{"compound": "K₂BrF", "space_group": "P4/mmm, tetragonal", "method": "LDA", "V/N [Å³/atom]": 26.6}